DFT results

Formula	Space group	Theory	Result
Fe2NiSi2	C2/m	r²SCAN	unit cell volume (20 atoms) 216.8 Å³
monoclinic Fe2Cr3O12	P21/c, no. 14	r²SCAN+U	volume of the unit cell (68 atoms) 976.5 Å³
Cd2GeSiAs4	I-4	PET-OMAD-S (machine-learned potential)	unit cell volume (16 atoms) 390.0 Å³; volume per atom 24.37 Å³
Zr3MnRuAlO	F-43m	r²SCAN	unit cell volume (112 atoms) 1772 Å³
tetragonal MgZn2S2Se	I-4m2, no. 119	DFT-LDA	volume of the conventional unit cell 249.6 Å³; number of atoms in the cell 12
orthorhombic Y2ZnS4	Pnma, no. 62	r²SCAN	volume of the unit cell (Z = 4) 672.6 Å³
orthorhombic Co2NiCu2	Immm, no. 71	EAM (force field)	cell volume (Z = 2) 113.4 Å³
tetragonal Na2Ti2As2O	I4/mmm, no. 139	BEEF-vdW	unit-cell volume (Z = 2) 257.3 Å³
monoclinic CuInW2O8	C2/c, no. 15	GGA-PBE	unit cell volume 578.0 Å³; number of formula units Z 4
layered LiCoO2	R-3m	r²SCAN	volume of the unit cell (hexagonal axes) 95.40 Å³; number of atoms in the cell 12
trigonal PdNiSn2	P-3m1, no. 164	r²SCAN	volume of the conventional unit cell (4 atoms) 74.10 Å³
rhombohedral Hf3Al5B	R32, no. 155	r²SCAN	cell volume (hexagonal axes) 439.3 Å³; number of formula units Z 3
tetragonal CsTlF2	P4/mmm, no. 123	DFT-LDA	unit cell volume 89.09 Å³; number of atoms in the cell 4
monoclinic Ru4NiAl5	C2/m, no. 12	SevenNet-l3i5 (machine-learned potential)	unit-cell volume (Z = 2) 265.4 Å³; volume per atom 13.27 Å³
C2H6Cd	P21/c	r²SCAN+D3(BJ)-ATM	unit cell volume (36 atoms) 364.8 Å³
hexagonal CeRhAs	P63mc, no. 186	r²SCAN	cell volume (Z = 2) 120.3 Å³
AlB2-type VB2	P6/mmm	PBE+D3	unit-cell volume (3 atoms) 22.77 Å³
triclinic C6H18N8O6S2	P-1, no. 2	SevenNet-0+D3(BJ) (machine-learned potential)	unit cell volume 367.0 Å³; number of atoms in the cell 40
monoclinic ZrTi2Te4	C2/m, no. 12	GGA-PBEsol	unit cell volume (14 atoms) 340.7 Å³; volume per atom 24.34 Å³
Y4HfZrN6	C2/m	r²SCAN	unit cell volume 324.2 Å³; number of atoms in the cell 24
Ba2SrSc	Pmmm	PET-MAD-S 1.6 (machine-learned potential)	unit cell volume 188.2 Å³; number of atoms in the cell 4
tetragonal Ba2LiAg3InGe3	P-4m2, no. 115	r²SCAN	cell volume (Z = 1) 238.0 Å³
rhombohedral PbZnI4	R-3m, no. 166	DFT-LDA	unit cell volume (hexagonal axes) 616.7 Å³; number of formula units Z 3
cubic KMnMoF6	F-43m, no. 216	r²SCAN	conventional cell volume 568.1 Å³; number of atoms in the cell 36